PBEsol predicts that MoPt (Pmma, orthorhombic) has a ρel-ph (T = 300 K, lowest-resistivity direction) of 15.57 μΩ·cm, an electrical resistivity anisotropy ratio (max/min) of 2.32, a Ziman resistivity ρe-ph at T = 77 K of 2.62 μΩ·cm, a temperature coefficient of resistivity (TCR) due to electron-phonon scattering at 300 K of 0.37 % per K, a Drude relaxation time at 300 K of 9.2 fs and an unscreened plasma energy ħω_p calculated with the PBEsol functional of 5.12 eV. PBE predicts that the (100) surface of La2Sb (I4/mmm) (9.3 Å film) has a mean nearest-neighbour distance of 3.268 Å, a film thickness measured between the outermost atomic centers of 7.525 Å and a shortest interatomic distance of 3.196 Å. PBEsol gives CaPb (P4/mmm, tetragonal) an electrical resistivity of a square nanowire 8 nm wide at 300 K of 17.8 μΩ·cm. HSEsol predicts that KCaAs (P4/nmm) has a formation energy of -0.95 eV per atom. r2SCAN predicts that LuMg3 (R3m, rhombohedral) has a magnetization M of 0.00 Bohr magnetons per atom. MACE-MPA-0 (machine-learned potential) predicts that Mg3N (P6322) has a formation energy of -0.28 eV per atom. r²SCAN+U predicts that CoF4Ni (I41md, tetragonal) has a mass density of 4.69 g/cm3 and a formation energy ΔEcp relative to the most competing phases of 0 meV per atom. r²SCAN with spin-orbit coupling, self-consistent predicts that Co2HIrTa (P4/mmm, tetragonal) has a self-consistent r2SCAN magnetocrystalline anisotropy constant K of -1.65 MJ/m³ and a self-consistent r2SCAN magnetic anisotropy energy per magnetic atom of -0.276 meV. r²SCAN+D4 predicts that Br3CuI3Li5 (P31m, trigonal) has a m*_DOS,e of 0.37 m_e, a closest approach in energy of the next band to the lowest conduction band in the vicinity of the CBM of 1.17 eV, a lightest principal electron mass of 0.35 m_e, an effective electron mass mn* in the direction of largest mass of 0.39 m_e, an energy of the next band above the CBM at the same k-point, relative to the CBM of 1.29 eV and a hole density-of-states effective mass of 6.67 m_e. r2SCAN predicts that Ca2Co2O5 (Ima2) has a mass density of 4.37 g/cm3, an E_coh per atom of 5.23 eV per atom and a D(EF) of 0.24 per eV per atom. PBEsol gives scheelite-type KO4Tc a Voigt–Reuss–Hill shear modulus of 11.79 GPa, an isotropic Young's modulus in the Voigt–Reuss–Hill (VRH) scheme of 30.08 GPa, an elastic tensor component C11 of 35.68 GPa, an elastic tensor component C12 of 16.25 GPa and an elastic tensor component C13 of 15.64 GPa. r²SCAN+rVV10 gives O7SeTe2 (Pmn21, orthorhombic) a formation energy of -0.94 eV per atom.